Ag2PbSiSe2Te2 (space group C2, No. 5) / HSE06 / mean distance from the Pb site to its 4 nearest neighbours 3.125 Å
Re0.5Hf0.5 (space group P6_3/mmc, No. 194), configurationally random alloy / r²SCAN (remark: The cell didn't keep the structure that is given, since the atoms of one kind of site moved 0.43 Å together, its atoms lie 0.41 Å (rms) from their sites and it was strained by 11%, so its values are those of a distorted form) / mixing energy -104.7 meV/atom / interaction parameter -0.419 eV per shared site / density 17.27 g/cm³ / volume above Vegard's law -2.0 %
Ca5Cu6O12 (space group P2/c, No. 13) / PBEsol+DMFT at 600 K / magnetic ions' share of the states at the poorer edge of the gap by DMFT, taken as 0 if there is no gap or a wide band sets it 0.00 %
Ag5AsS5 (space group C2/m) / r²SCAN / elastic constant (C44) 11.0 GPa / elastic constant (C55) 19.4 GPa / elastic constant (C66) 19.3 GPa / elastic constant (C15) -4.0 GPa / elastic constant (C25) 2.2 GPa / elastic constant (C35) 9.0 GPa